## Pd<sub>2</sub>HfMg<sub>2</sub> [Cmmm]
r²SCAN results
plasma frequency ω<sub>p</sub>: 5.52 eV
rms band velocity at the Fermi level: 6.83 ×10⁵ m/s
electrical resistivity times electron MFP: 11.7 ×10⁻¹⁶ Ω m²
plasma frequency along the direction where it is lowest: 5.38 eV
maximum plasma frequency: 5.75 eV
resistivity–mean free path product along the best axis: 10.9 ×10⁻¹⁶ Ω m²

## Pd<sub>9</sub>MnHf<sub>2</sub> [P4/mmm]
r²SCAN results
plasma frequency ω<sub>p</sub>: 3.81 eV
rms band velocity at the Fermi level: 5.38 ×10⁵ m/s
electrical resistivity times electron MFP: 21.1 ×10⁻¹⁶ Ω m²
plasma frequency along the direction where it is lowest: 2.77 eV
maximum plasma frequency: 4.23 eV
resistivity–mean free path product along the best axis: 17.6 ×10⁻¹⁶ Ω m²